According to r²SCAN, Rb3Na2ScF9 [P-3m1] has a spin polarisation of the current of -100 %. At the r²SCAN+U+rVV10 level, KTl3Mn2Cl9 [P-3m1] shows a spin polarisation of the current of 100 %. At the r²SCAN+U level, monoclinic Sr₂BiNiO₆ [P2₁/c] shows a spin polarisation of the current of 100 %. According to r²SCAN+rVV10, monoclinic NaTlUS₃ [P2₁/m] has a spin polarisation of the current of 100 %. At the r²SCAN+rVV10 level, monoclinic K₃Cr₂VTe₆ [C2/m] shows a spin polarisation of the current of 93 %. At the r²SCAN+rVV10 level, rhombohedral Rb₄Sc₃USe₈ [R3̄m] shows a spin polarisation of the current of 98 %. At the r²SCAN level, tetragonal Cs₃Li₂F₆ [I4/mmm] shows a spin polarisation of the current of -100 %. At the r²SCAN+U level, orthorhombic InTi₂F₈ [Immm] shows a spin polarisation of the current of 100 %.